* Y8SbTe4Se3 (space group R-3m, no. 166): r²SCAN+rVV10 Y 4d partial density of states at the Fermi level per eV per Y atom 0.72, Sb 5s partial density of states at the Fermi level per eV per Sb atom 0.007, Sb 5p partial density of states at the Fermi level per eV per Sb atom 0.076, Te 5s partial density of states at the Fermi level per eV per Te atom 0.005, Te 5p partial density of states at the Fermi level per eV per Te atom 0.089, Se 4p partial density of states at the Fermi level per eV per Se atom 0.042